Calculated properties

Formula  Space group  Functional  Remark  Result
trigonal SnSi2C3  P3m1, #156  DFT (PBE)  -  unit cell volume 76.46 Å³; number of formula units Z 1
orthorhombic Cs2PbTa2O7  Imm2, #44  DFT (r2SCAN)  -  unit cell volume 395.5 Å³; number of atoms in the cell 24
monoclinic Rb4Sb2O5  C2/m, #12  DFT (r2SCAN)  -  unit cell volume (Z = 2) 526.5 Å³
PdPtCuBe  P4/nmm  DFT (r2SCAN)  -  unit cell volume (Z = 2) 98.16 Å³
PuZrF6  R-3m  r2SCAN+U  -  unit cell volume (hexagonal axes) 535.4 Å³; number of atoms in the cell 24; volume per atom 22.31 Å³
monoclinic SrPd2In3  C2/m, #12  DFT (r2SCAN)  -  unit cell volume 838.1 Å³; number of atoms in the cell 36; volume per atom 23.28 Å³
NiAs-type NiTe  P63/mmc  DFT (r2SCAN)  -  unit cell volume (Z = 2) 73.05 Å³
Cu3Sn  P4/nmm  DFT (r2SCAN)  -  unit cell volume (8 atoms) 124.4 Å³
cubic TiRuNiAl  F-43m, #216  PET-OMat-S (machine-learned potential)  -  unit cell volume 215.4 Å³; number of formula units Z 4
triclinic Hg16Cd15PdO16Se16  P1, #1  DFT (r2SCAN)  -  unit cell volume 1364 Å³; number of atoms in the cell 64; volume per atom 21.32 Å³
tetragonal Ca5In3  I4/mcm, #140  DFT (r2SCAN)  -  unit cell volume 1053 Å³; number of formula units Z 4
trigonal Cd3Sn2TeI4Br4  P-3m1, #164  r2SCAN+rVV10  -  unit cell volume (14 atoms) 463.3 Å³
hexagonal MgZr5Sn3  P6_3/mcm, #193  DFT (r2SCAN)  -  unit cell volume (Z = 2) 394.2 Å³
orthorhombic Ga2SeS2  Imm2, #44  r2SCAN+rVV10  -  unit cell volume (Z = 2) 224.1 Å³
orthorhombic TiNbRh2Pt2Zn2  C222, #21  DFT (PBEsol)  -  unit cell volume (16 atoms) 229.8 Å³
hexagonal LiBa2AgAs2  P-6m2, #187  DFT (PBEsol)  -  unit cell volume (Z = 1) 159.7 Å³
tetragonal CsKNa2  P4/mmm, #123  MACE-MPA-0 (machine-learned potential)  -  unit cell volume 255.2 Å³; number of formula units Z 1
triclinic C12H11NO3  P-1, #2  r2SCAN+rVV10  -  unit cell volume (Z = 2) 473.0 Å³
Ba3Al2Si2  Immm  PET-OMAD-S (machine-learned potential)  -  unit cell volume (14 atoms) 423.0 Å³
hexagonal AgNiAl2  P-6m2, #187  EAM (force field)  doubtful: it relaxed to a cell whose proportions differ from the given one's by over 8%  unit cell volume 61.68 Å³; number of formula units Z 1
zincblende ZnS  F-43m, #216  SevenNet-0 (machine-learned potential)  -  unit cell volume (8 atoms) 162.0 Å³
rhombohedral NaSbTe2  R-3m, #166  r2SCAN+rVV10  -  unit cell volume (hexagonal axes, Z = 3) 372.0 Å³
orthorhombic V5Ru2Pt3  Cmmm, #65  DFT (r2SCAN)  -  unit cell volume (40 atoms) 555.6 Å³
D022 MoNi3  I4/mmm  MACE-MPA-0 (machine-learned potential)  -  unit cell volume (8 atoms) 96.09 Å³
tetragonal Hf2TiSiO8  I-4m2, #119  PET-OMat-S (machine-learned potential)  -  unit cell volume 279.8 Å³; number of formula units Z 2; volume per atom 11.66 Å³
trigonal Ga2PAs  P3m1, #156  PBE+D3(BJ)  -  unit cell volume 87.46 Å³; number of formula units Z 1
chalcopyrite ZnGeSb2  -  rev-vdW-DF2  -  unit cell volume (Z = 4) 478.2 Å³; volume per atom 29.89 Å³
trigonal VTiSi2C4  P3m1, #156  hybrid DFT (HSE06)  -  unit cell volume 89.31 Å³; number of formula units Z 1
CaF2-type PtGa2  -  DFT (r2SCAN)  -  unit cell volume (12 atoms) 209.0 Å³
trigonal Sr3Ti2PbO9  P-3m1, #164  hybrid DFT (HSE06)  -  unit cell volume (15 atoms) 191.7 Å³; volume per atom 12.78 Å³
orthorhombic CuSbTe  Pnma, #62  hybrid DFT (HSE06)  -  unit cell volume (Z = 4) 345.5 Å³; volume per atom 28.79 Å³
tetragonal TaNbRu6  P4/mmm, #123  hybrid DFT (HSE06)  -  unit cell volume (8 atoms) 114.1 Å³; volume per atom 14.27 Å³